Computed values

B2 LiMg (Pm$\bar{3}$m, no. 221) | DFT (PBEsol) | unit-cell volume: 39.62 Å³ | number of formula units Z: 1
GaIn$_2$Sb$_3$ (P3m1, no. 156) | DFT (PBEsol) | unit cell volume (6 atoms): 195.8 Å³
CaInNi$_4$ (F$\bar{4}$3m, no. 216) | DFT (r2SCAN) | volume of the conventional unit cell: 339.8 Å³ | number of formula units Z: 4
MgFe47Ge16 (I4/mmm) | DFT (r2SCAN) | volume of the unit cell (128 atoms): 1587 Å³
In$_2$PSb (P3m1, no. 156) | PET-OMAD-S (machine-learned potential) | conventional cell volume: 357.2 Å³ | number of formula units Z: 3
TiMnIrSn (F-43m) | PBE0 | conventional cell volume: 236.5 Å³ | number of atoms in the cell: 16
Au$_5$Ba (P6/mmm, no. 191) | PET-OMat-S (machine-learned potential) | cell volume (Z = 1): 138.0 Å³
AlGa$_2$In$_3$P$_6$ (C222, no. 21) | GFN1-xTB (tight binding) | unit cell volume: 573.7 Å³ | number of formula units Z: 2
HfIn$_2$MnS$_6$Ti (C2, no. 5) | DFT (r2SCAN) | cell volume (Z = 2): 501.0 Å³
TiNi2Al (Fm-3m) | EAM (force field) | unit cell volume (16 atoms): 222.7 Å³
NiSiTa$_4$ (P4/mcc, no. 124) | DFT (r2SCAN) | cell volume (Z = 2): 189.1 Å³
BMn$_4$ (I4/mcm, no. 140) | DFT (r2SCAN) | cell volume V (Z = 8): 464.8 Å³
MgPtRh$_2$ (Imma, no. 74) | DFT (r2SCAN) | volume of the conventional unit cell (Z = 4): 231.4 Å³
cuprite (Cu$_2$O) | rigid-ion Morse (force field) | cell volume V (Z = 2): 77.88 Å³ | volume per atom: 12.98 Å³
AuPdSc (P4/mmm, no. 123) | DFT (PBEsol) | cell volume V (6 atoms): 102.7 Å³
ClCuLuN (P3m1, no. 156) | DFT (PBE) | conventional cell volume (Z = 1): 70.83 Å³
C$_2$GeSi$_3$ (Cm, no. 8) | PET-MAD-S 1.6 (machine-learned potential) | volume of the unit cell (12 atoms): 167.4 Å³ | volume per atom: 13.95 Å³
V2GaO4 (Fd-3m) | DFT-LDA | volume of the unit cell (Z = 8): 541.8 Å³
AgCr$_6$Se$_8$ (R$\bar{3}$, no. 148) | hybrid DFT (HSE06) | unit cell volume (hexagonal axes): 822.6 Å³ | number of formula units Z: 3
PbSeSnTe (Cm, no. 8) | DFT (PBEsol) | unit cell volume (16 atoms): 473.3 Å³
Cd$_3$Cl$_2$Ga$_2$O$_5$ (I4/mmm, no. 139) | DFT-LDA | unit cell volume: 315.6 Å³ | number of formula units Z: 2
BrNO$_3$ (P2$_1$/m, no. 11) | rev-vdW-DF2 | unit cell volume: 180.4 Å³ | number of atoms in the cell: 10 | volume per atom: 18.04 Å³
NSnTi$_6$ (R$\bar{3}$m, no. 166) | DFT (r2SCAN) | volume of the unit cell (hexagonal axes, 24 atoms): 385.9 Å³
MnMoO$_6$Sr$_2$ (I4/m, no. 87) | DFT (r2SCAN) | volume of the conventional unit cell (20 atoms): 254.0 Å³
Al$_2$AsSb (P$\bar{4}$m2, no. 115) | DFT (PBEsol) | unit cell volume: 104.0 Å³ | number of formula units Z: 1 | volume per atom: 26.01 Å³
CrF$_6$Hf (Fm$\bar{3}$m, no. 225) | DFT (PBE) | cell volume (32 atoms): 557.4 Å³
GeIr$_3$Pt$_3$Si$_2$ (P$\bar{6}$2m, no. 189) | DFT (PBEsol) | volume of the conventional unit cell (Z = 1): 129.6 Å³
CdSeSnTe (R3m, no. 160) | DFT-LDA | cell volume V (hexagonal axes, Z = 3): 314.3 Å³
BeHg$_2$S$_5$SeZn$_3$ (Cm, no. 8) | DFT (r2SCAN) | unit-cell volume: 505.3 Å³ | number of formula units Z: 2
Ag$_2$Se (Pn$\bar{3}$m, no. 224) | PET-OMAD-S (machine-learned potential) | cell volume V (Z = 2): 175.3 Å³
Be$_2$MgTe$_5$Zn$_2$ (P$\bar{3}$m1, no. 164) | r2SCAN+rVV10 | unit cell volume: 256.9 Å³ | number of formula units Z: 1
FeAu2F8 (P21/c) | r2SCAN+U | conventional cell volume (Z = 2): 314.4 Å³